{"compound": "AgPdMg", "space_group": "Cm", "method": "DFT (r2SCAN)", "bare plasma frequency ωpl [eV]": 6.46, "root-mean-square Fermi velocity [×10⁵ m/s]": 10.7, "λ × ρ0 [×10⁻¹⁶ Ω m²]": 13.1, "minimum plasma frequency [eV]": 4.99, "Drude plasma energy (maximum over directions) [eV]": 7.83, "ρλ product along the best axis [×10⁻¹⁶ Ω m²]": 9.41}
{"compound": "carbon diselenide", "space_group": "P42/mnm", "system": "under 1.5 GPa", "method": "rVV10", "elastic tensor component C11 [GPa]": 16.97, "elastic tensor component C12 [GPa]": 17.03, "elastic tensor component C13 [GPa]": 15.08, "elastic tensor component C33 [GPa]": 23.01, "elastic tensor component C44 [GPa]": 6.09}
{"compound": "BeSiB2S6", "space_group": "C2", "method": "r2SCAN+rVV10 with the gap of HSE06, with independent particles", "maximum principal long-wavelength index of refraction": 2.50, "Wemple–DiDomenico oscillator energy [eV]": 7.0}
{"compound": "IrNiO4", "space_group": "P2/c", "system": "double counting: following, bands: r2scan, kelvin: 600", "method": "r2SCAN+DMFT at 600 K", "share of the density of states projected onto magnetic ions at the poorer gap edge in dynamical mean-field theory (0 if there is no gap or a wide band sets it) [%]": 0.00}
{"compound": "Ca3BaSe4", "space_group": "P63/mmc", "method": "r2SCAN+rVV10", "vibrational free energy at 50 K [meV atom⁻¹]": 25, "vibrational free energy at 100 K [meV atom⁻¹]": 21, "vibrational free energy at 200 K [meV atom⁻¹]": -1, "vibrational free energy at 298 K [meV atom⁻¹]": -34, "vibrational free energy at 600 K [meV atom⁻¹]": -179, "vibrational free energy at 1000 K [meV atom⁻¹]": -432}
{"compound": "AuAc4I5", "space_group": "C2/m", "method": "r2SCAN+rVV10", "bare plasma frequency ωpl [eV]": 1.09, "root-mean-square Fermi velocity [×10⁵ m/s]": 2.34, "λ × ρ0 [×10⁻¹⁶ Ω m²]": 104, "minimum plasma frequency [eV]": 0.66, "Drude plasma energy (maximum over directions) [eV]": 1.36, "ρλ product along the best axis [×10⁻¹⁶ Ω m²]": 67.2}
{"compound": "SnHf2B", "space_group": "R-3m", "method": "DFT (r2SCAN)", "occupation n_2p per B atom": 2.7, "B 2p-band center vs. EF (occupied states) [eV]": -2.03}
{"compound": "Co3In3P4", "space_group": "Pmn21", "method": "r2SCAN+rVV10", "crystal density [g/cm³]": 6.59, "ΔE vs. competing phases [meV atom⁻¹]": 53, "cohesive energy of the solid [eV/atom]": 4.04, "DOS at the Fermi level [per eV per atom]": 0.34}
{"compound": "MnNiAc2O6", "space_group": "C2/m", "method": "r2SCAN+U", "first-order pressure coefficient of the electronic gap [meV/GPa]": 7.9, "computed ∂Eg/∂(ln V) [eV]": -1.34, "computed direct-gap volume deformation potential aV [eV]": -5.83, "d(log moment)/d(log volume)": 0.22, "bulk modulus B [GPa]": 169}
{"compound": "Mg6Ge2Si", "space_group": "Immm", "method": "r2SCAN + SOC", "remark": "The undoped crystal's own electrons and holes change the coefficient by 10 μV/K or more up to 10¹⁹ per cm³ at 600 K and up to 10²⁰ at 900 K, and the second set's often at heavier doping and lower temperature too. Those values, of which some even have their sign reversed, hang on the gap, and on giving electrons and holes the same relaxation time. r2SCAN usually makes a gap too narrow. HSE06 gives these bands a gap of 0.47 eV", "thermopower S (undoped, T = 300 K) [μV/K]": -165, "thermopower S (undoped, T = 600 K) [μV/K]": -66, "thermopower S (undoped, T = 900 K) [μV/K]": -38}
{"compound": "Bi4HfYCa2", "space_group": "P2/m", "method": "r2SCAN+rVV10", "occupation n_4d per Y atom": 2.0, "occupation n_5d per Hf atom": 2.7, "occupation n_6s per Bi atom": 1.7, "Bi 6s-band center vs. EF (occupied states) [eV]": -10.35, "occupation n_6p per Bi atom": 4.1, "Bi 6p-band center vs. EF (occupied states) [eV]": -1.76}
{"compound": "Ti6C3O2N", "space_group": "C2/m", "method": "DFT (r2SCAN)", "magnitude of e²qQ/h at the N site [MHz]": 0.221, "highest NQR transition frequency for N [MHz]": 0.204}
{"compound": "CrVB2", "space_group": "Amm2", "system": "under 2.5 GPa", "method": "hybrid DFT (HSE06)", "density of electronic states g(E) within roughly 0.2 eV on either side of the Fermi level [states/eV per atom]": 0.346, "mean Fermi velocity ⟨vF⟩ [10⁵ m/s]": 4.993}
{"compound": "CuCsF5", "space_group": "Immm", "method": "r2SCAN shifted to the HSE06 gap", "long-wavelength refractive index": 2.15, "electronic contribution to the dielectric constant": 4.62, "refractive index at a wavelength of 589 nm": 2.72, "long-wavelength refractive-index anisotropy": 0.889, "birefringence at 589 nm": 1.947, "photon energy at which the direct absorption coefficient reaches 1 μm⁻¹ [eV]": 2.60}
{"compound": "Ba3Cd2Sb4", "space_group": "C2/m", "method": "HSE06 + SOC", "electrical conductivity per relaxation time σ/τ of the undoped material at 300 K [×10¹⁸ per Ω m s]": 8.9, "electrical conductivity per relaxation time σ/τ of the undoped material at 600 K [×10¹⁸ per Ω m s]": 13, "electrical conductivity per relaxation time σ/τ of the undoped material at 900 K [×10¹⁸ per Ω m s]": 17}
{"compound": "HfPd4Zn3", "space_group": "Pmma", "method": "DFT (r2SCAN)", "hyperbolic window width [eV]": 0.00, "absorptive part ε2 of the interband dielectric function averaged from 800 to 2500 nm": 44}
{"compound": "Ta15.6Ti12.5Bi3.1O68.8 glass", "method": "r2SCAN+rVV10", "remark": "a learned potential made the glass; this method failed its lab check; its conductivities tend to be low", "Allen-Feldman thermal conductivity at 100 K [W/m·K]": 0.364, "Allen-Feldman thermal conductivity at 150 K [W/m·K]": 0.510, "Allen-Feldman thermal conductivity at 200 K [W/m·K]": 0.620, "Allen-Feldman thermal conductivity at 250 K [W/m·K]": 0.701, "Allen-Feldman thermal conductivity at 400 K [W/m·K]": 0.838, "Allen-Feldman thermal conductivity at 500 K [W/m·K]": 0.884}
{"compound": "WSSe", "space_group": "Pm", "system": "two-dimensional crystal, layer count 4", "method": "PET-OMAD-S+D3(BJ) (machine-learned potential)", "cleavage energy [J m-2]": 0.95}
{"compound": "KNa2BN2", "space_group": "I4/mmm", "system": "(101) surface, ending in half a plane of K over Na, from the bulk band edges", "method": "hybrid DFT (HSE06)", "surface IP [eV]": 2.45}
{"compound": "AlNi9Sc2", "space_group": "P4/mmm", "method": "DFT (r2SCAN)", "Sc-site Vzz [×10²¹ V/m²]": 0.22, "ηQ(Sc)": 0.00, "magnitude of e²qQ/h at the Sc site [MHz]": 1.15, "highest NQR transition frequency for Sc [MHz]": 0.247, "Al-site Vzz [×10²¹ V/m²]": -0.31, "ηQ(Al)": 0.00}
{"compound": "Ni5Nb(PO4)6", "space_group": "R3", "method": "r2SCAN+U", "occupation n_3d per Ni atom": 8.1, "DOS-weighted average of E − E_VBM over occupied Ni 3d states [eV]": -2.58, "occupation n_4d per Nb atom": 2.5, "DOS-weighted average of E − E_VBM over occupied Nb 4d states [eV]": -5.10, "occupation n_3p per P atom": 1.0, "DOS-weighted average of E − E_VBM over occupied P 3p states [eV]": -5.24}
{"compound": "chalcopyrite silver gallium selenide", "space_group": "I-42d", "method": "HSE06+D3", "enthalpy of formation [eV/atom]": -0.53, "measured": "formation enthalpy -239.4 kJ/mol, or -0.6203 eV/atom (298 K, EMF)"}
{"compound": "Zr4AsP3", "space_group": "R-3m", "method": "DFT (r2SCAN)", "volume per atom [A^3/atom]": 19.0}
{"compound": "beta-lead(II) oxide", "space_group": "Pbcm", "system": "native lead interstitial", "method": "r2SCAN+rVV10 with HSE06 band edges", "remark": "further charges may be stable", "(4+/3+) defect level above the top of the valence band [eV]": 0.48, "(4+/3+) defect level below the bottom of the conduction band [eV]": 2.48, "(3+/2+) defect level above the top of the valence band [eV]": 0.61, "(3+/2+) defect level below the bottom of the conduction band [eV]": 2.35, "(2+/+) defect level above the top of the valence band [eV]": 2.05, "(2+/+) defect level below the bottom of the conduction band [eV]": 0.91}